DFT results

With DFT-r2SCAN, we obtain for WLuN3 [C2/c, No. 15] a magnetic moment of 0.00 μB per formula unit. Calculations on La3NiPt4 [P-6] with DFT-r2SCAN yield a magnetic moment of 0.00 μB per formula unit.